With r²SCAN, we obtain for Cu4S2Cl5 in P-1 a formation energy of -0.58 eV per atom. Calculations on Rh16Sr5O32 in P1 with r²SCAN yield a formation energy of -1.38 eV per atom. With PBEsol, we obtain for Al2S2Se in Imm2 a formation energy of -0.97 eV per atom. Calculations on CuNCO in Cmcm with r2SCAN+rVV10 yield a formation energy of 0.32 eV per atom. With r²SCAN, we obtain for zinc selenite in Pbca a formation energy of -1.19 eV per atom. Measurements on ZnSeO3 (α) find a formation enthalpy of -636.8 kJ/mol (298 K, approximate, derived from dissolution enthalpy, acid solution calorimetry). With r²SCAN, we obtain for Tc2WTi in Fm-3m a formation energy of -0.45 eV per atom. Calculations on GdVO4 in I41/amd with r²SCAN yield a formation energy of -3.25 eV per atom. With LAK, we obtain for Cd5STe4 in I-4m2 a formation energy of -0.66 eV per atom. Calculations on TaHf2ScC4 in P2/m with PET-OMAD-S (machine-learned potential) yield a formation energy of -0.87 eV per atom. With r²SCAN, we obtain for SnPd5Mn2 in Pbam a formation energy of -0.52 eV per atom. Calculations on orthorhombic perovskite thulium orthoferrite with HSEsol yield a formation energy of -2.88 eV per atom. With LDA, we obtain for W2MoTi3Ge2Si in Amm2 a formation energy of -0.49 eV per atom. With r²SCAN, we obtain for CsK2HoP2O8 in P-3m1 a formation energy of -2.83 eV per atom. Calculations on MgCuP2O7 in C2 with r²SCAN yield a formation energy of -2.28 eV per atom. Calculations on ordered Cs0.5K0.5CuI2 in I222 with r2SCAN+rVV10 yield a formation energy of -0.88 eV per atom. With r²SCAN, we obtain for Co2Pt2Cu in Imm2 (remark: doubtful: it includes the strain energy of another functional's geometry) a formation energy of -0.02 eV per atom.